Crystal; Symmetry; Functional; Energy above hull [meV/atom]; Cohesive energy [eV/atom]; Density [g/cm³]; Formation energy with spin-orbit coupling [eV/atom]; measured
orthorhombic LiAlSnO4; Imma, #74; r²SCAN; 57; 5.27; 4.82; -2.437; -
monoclinic K3YBi2Se6; C2/m, #12; r2SCAN+rVV10; 0.0; 3.67; 5.15; -1.253; -
ThVN3; P1; r²SCAN; 0.0; 6.49; 9.04; -1.492; -
tetragonal Tl4SnTe3; I4/mcm, #140; r2SCAN+rVV10; 5; 2.88; 8.63; -0.281; density 8.6 g/cm³ (tetragonal, directly measured)